Simulation summary

Task: estimate the r²SCAN result for a (010)-oriented orthorhombic Mn₂AlO₆ surface in Cmmm.
Answer: adsorption energy of F by r2SCAN 1.76 eV